{"compound": "arsenopyrite-type RhP2", "space_group": "P2_1/c, No. 14", "system": "start: r²SCAN", "method": "G0W0 from r²SCAN", "smallest direct quasiparticle gap from G0W0 on top of r2SCAN [eV]": 1.25, "ΔE_g (direct minus fundamental, G0W0 from r²SCAN) [eV]": 0.39}